KLi2VO4 (I-42m) by hybrid DFT (HSE06) => electron effective mass 4.02 m0
delta-GeS2, conduction electrons by r²SCAN + spin-orbit coupling => maximum PF/τ at 300 K 8.0 ×10¹⁰ W/(m K² s), maximum PF/τ at 600 K 19 ×10¹⁰ W/(m K² s), maximum PF/τ at 900 K 26 ×10¹⁰ W/(m K² s)
Lu3SeS2 (P-3m1) by PET-OMAD-S (machine-learned potential) => E_form -1.72 eV atom⁻¹
AlRh3Gd2 (R-3m) by DFT (r2SCAN) => net magnetic moment μ 2.38 Bohr magnetons per atom
HgCd5S5Te (P3m1) by DFT (PBEsol) => average volume per atom 26.4 Å³ per atom
C19H12O2S2 (C2/c) by r²SCAN+rVV10 shifted to the HSE06 gap => direct absorption onset at α = 1 μm⁻¹ 3.44 eV, calculated absorption onset energy minus bandgap 0.05 eV, direct absorption onset at α = 10 μm⁻¹ 3.51 eV, direct absorption coefficient at 589 nm 0.00 per μm, ideal solar cell efficiency for a 0.5 μm thick absorber with direct absorption only 1.5 %
Au7Ni (Fm-3m) by hybrid DFT (HSE06) => lowest optical-branch frequency at the BZ center (negative for an imaginary mode) 40.22 cm^-1
NiYP (P63/mmc) by DFT (r2SCAN) => ρ(300 K) 28.0 μΩ cm
BiKSe2 (P4/mbm) by SevenNet-0 (machine-learned potential) => lowest optical-branch frequency at the BZ center (negative for an imaginary mode) -56.58 cm^-1
SrBa2Ge2 (Immm) by DFT (r2SCAN) => average volume per atom 35.4 Å³ per atom
YLaAsS (R3m) by r²SCAN+rVV10 => principal EFG component Vzz at the As site 1.38 ×10²¹ V/m², asymmetry parameter of the electric field gradient at As 0.00, magnitude of the As quadrupole coupling constant 10.4 MHz, highest pure quadrupole resonance frequency of arsenic 5.18 MHz, principal EFG component Vzz at the S site -1.16 ×10²¹ V/m², asymmetry parameter of the electric field gradient at S 0.00
SnPbO3 (P4mm) by DFT-LDA => electron effective mass 0.27 m0